First-principles data

[optB86b-vdW] IrTe2Br [Cmcm]: magnetic moment = 0.0 μB per atom
[r2SCAN meta-GGA] cubic perovskite BaNbO3: magnetic moment = 0.0 μB per atom
[HSE06 hybrid DFT] SrCaCdAs2 [Cmc21]: magnetic moment = 0.0 μB per atom
[r2SCAN meta-GGA] RbLuO2 [I-42d]: magnetic moment = 0.0 μB per atom
[r2SCAN meta-GGA] Sc2Zr5Cd9 [P4/mmm]: magnetic moment = 0.1 μB per atom
[r2SCAN meta-GGA] SrLaCuO4 [I4mm]: magnetic moment = 0.0 μB per atom
[r2SCAN+rVV10] Cs2TlIO6 [Fm-3m]: magnetic moment = 0.0 μB per atom
[r2SCAN meta-GGA] Li2NiSb [F-43m]: magnetic moment = 0.0 μB per atom
[r2SCAN meta-GGA] vysotskite (PdS): magnetic moment = 0.0 μB per atom
[r2SCAN meta-GGA] damiaoite (PtIn2): magnetic moment = 0.0 μB per atom
[r2SCAN+rVV10] MgGeSb2 [P-4m2]: magnetic moment = 0.0 μB per atom
[PBE+U] Cr2VO5 [P-1]: magnetic moment = 0.9 μB per atom
[r2SCAN meta-GGA] BaAg4Sb2 [R-3m]: magnetic moment = 0.0 μB per atom
[r2SCAN meta-GGA] BaAgO2 [Cmcm]: magnetic moment = 0.0 μB per atom
[r2SCAN+rVV10] Na3Al7P8 [P3m1]: magnetic moment = 0.0 μB per atom
[r2SCAN+rVV10] Si2O3(OH)2 [P21]: magnetic moment = 0.0 μB per atom